Calculations on triclinic C14H11FN2OS (space group P-1, No. 2) with r2SCAN+rVV10 yield a n(C 2p) per atom summed over filled states of 2.7, a centroid of the occupied C 2p PDOS (E_VBM = 0) of -5.04 eV, a n(H 1s) per atom summed over filled states of 0.6, a centroid of the occupied H 1s PDOS (E_VBM = 0) of -6.24 eV, a n(O 2p) per atom summed over filled states of 4.6 and a centroid of the occupied O 2p PDOS (E_VBM = 0) of -3.94 eV. Calculations on rhombohedral ULiS2 (space group R-3m, No. 166) with r2SCAN yield a calculated electronic band gap of 0.00 eV. With r2SCAN, we obtain for rhombohedral Au2AgPdMg4 (space group R-3m, No. 166) an ε″ (interband, 3 eV) of 4.9 and an ε″ (interband, 5 eV) of 3.0. Calculations on Au4Ag4Cd (space group I4/mmm) with r2SCAN+SOC (remark: doubtful: it includes the strain energy of another functional's geometry) yield a ΔE_f of -0.10 eV per atom.